Simulation summary

Within r²SCAN, ordered Mg0.2Cd0.8O in I4/m, tetragonal (ε = +2% along [100], all other strain components zero) is found to have a uniaxial tensile stress (negative in compression) of 4.039 GPa.